DFT results

| formula | symmetry | case | theory | remark | result |
|---|---|---|---|---|---|
| Mo3 Re1 Sn4 W4 | Amm2 | +1.5% (100) biaxial strain | PET-MAD-S 1.6 (machine-learned potential) | - | strain-induced change in total energy 5.416 meV per atom; average in-plane stress (tensile positive) 3.023 GPa |
| Au2In2Sb | P-3m1 | -3% uniaxial strain along [11-20] | DFT-PBEsol | doubtful: a reported test of magnetic order or of stability may not show what is said of it | strain-induced change in total energy -0.431 meV per atom |
| perovskite LaLuO$_3$ | - | +2% axial strain along [100] at fixed cross-section | PET-OMat-S (machine-learned potential) | - | strain-induced change in total energy 4.559 meV per atom; uniaxial stress σ (positive in tension) 4.920 GPa |
| Rb2KTlI4 | P2/m | +2.4% uniaxial strain along [100], other dimensions held | rev-vdW-DF2 | - | strain-induced change in total energy 1.592 meV per atom; uniaxial stress σ (positive in tension) 0.441 GPa |
| Mg1 O3 Zn2 | I$\bar{4}$m2 | +2% (001) biaxial strain | DFT-r2SCAN | - | strain-induced change in total energy 2.834 meV per atom; average in-plane stress (tensile positive) 1.820 GPa |
| CdZn4Se4Te | R3m | +1% biaxial strain in the (0001) plane | DFT-PBEsol | - | strain-induced change in total energy 1.414 meV per atom; average in-plane stress (tensile positive) 1.040 GPa |
| orthorhombic tridymite (SiO$_2$) | C222$_1$ | ε_[100] = +2%, uniaxial | non-SCC DFTB (tight binding) | - | strain-induced change in total energy 0.780 meV per atom; uniaxial stress σ (positive in tension) 0.900 GPa |
| Ag1 Al2 Cu1 O4 | P$\bar{6}$m2 | -1% (0001) biaxial strain | rMS-RPBEl | - | strain-induced change in total energy 2.653 meV per atom; average in-plane stress (tensile positive) -3.565 GPa |
| Ga1 Mn5 | Cmmm | +1% (001) biaxial strain | MACE-MPA-0 (machine-learned potential) | doubtful: it relaxed to a cell whose proportions differ from the given one's by over 8% | strain-induced change in total energy 1.887 meV per atom; average in-plane stress (tensile positive) 2.487 GPa |
| RhSn2 | I4/mcm | -1% biaxial strain in the (001) plane | DFT-PBEsol | doubtful | strain-induced change in total energy 2.949 meV per atom |
| δ-WN | P-6m2 | +0.75% shear strain between [0001] and [1-100] | PET-OMat-S (machine-learned potential) | - | strain-induced change in total energy -0.010 meV per atom; shear stress 0.489 GPa |
| MgTe | R-3m | -2% uniaxial strain along [11-20] | rVV10 | - | strain-induced change in total energy 1.461 meV per atom; uniaxial stress σ (positive in tension) -0.707 GPa |
| 6H-ZnS | P63mc | -1.5% uniaxial strain along [11-20] | SevenNet-l3i5 (machine-learned potential) | - | strain-induced change in total energy 1.176 meV per atom; uniaxial stress σ (positive in tension) -1.237 GPa |
| MAX-phase V$_2$GaC | - | +1.2% (10$\bar{1}$0) biaxial strain | MACE-MPA-0 (machine-learned potential) | - | strain-induced change in total energy 3.215 meV per atom; average in-plane stress (tensile positive) 3.524 GPa |
| Mg1 O3 Si1 | P2$_1$/c | +1% (100) biaxial strain | MACE-MPA-0 (machine-learned potential) | - | strain-induced change in total energy 0.873 meV per atom; average in-plane stress (tensile positive) 1.215 GPa |
| Pb2Sn2SeS3 | Cmmm | -0.5% uniaxial strain along [001] | MACE-MPA-0 (machine-learned potential) | - | strain-induced change in total energy 0.089 meV per atom; uniaxial stress σ (positive in tension) -0.216 GPa |
| Ru2Cu7Al3 | I-4m2 | +2% biaxial strain in the (001) plane | PET-OMat-S (machine-learned potential) | - | strain-induced change in total energy 1.102 meV per atom; average in-plane stress (tensile positive) 0.452 GPa |
| Hf3 Se7 Sn1 Te1 | P3m1 | +0.8% (0001) biaxial strain | rev-vdW-DF2 | - | strain-induced change in total energy 1.081 meV per atom; average in-plane stress (tensile positive) 0.948 GPa |
| Mo4 Nb1 W2 | C2/m | ε_[001] = +0.8%, uniaxial | PET-MAD-S 1.6 (machine-learned potential) | - | strain-induced change in total energy 0.723 meV per atom; uniaxial stress σ (positive in tension) 1.778 GPa |
| Fr2AsOF5 | I4mm | -0.8% uniaxial strain along [110] | DFT-PBEsol | - | strain-induced change in total energy 0.116 meV per atom; uniaxial stress σ (positive in tension) -0.121 GPa |
| Ge1 Sb1 Zr1 | P4/nmm | ε_[001] = -1%, uniaxial | SevenNet-l3i5 (machine-learned potential) | - | strain-induced change in total energy 0.886 meV per atom; uniaxial stress σ (positive in tension) -1.340 GPa |
| Fe7 Ni2 | P$\bar{3}$m1 | (0001)-plane biaxial strain: +3.6%, cell clamped out of plane | DFT-PBEsol | - | strain-induced change in total energy 40.05 meV per atom; average in-plane stress (tensile positive) 14.92 GPa |
| C$_7$H$_4$Cl$_2$O | P2$_1$ | -3% (001) biaxial strain | rVV10 | - | strain-induced change in total energy 1.104 meV per atom; average in-plane stress (tensile positive) -0.503 GPa |
| ordered InP$_{0.8}$Sb$_{0.2}$ | I$\bar{4}$m2 | +1.5% axial strain along [001] at fixed cross-section | DFT-r2SCAN | - | strain-induced change in total energy 1.674 meV per atom; uniaxial stress σ (positive in tension) 1.350 GPa |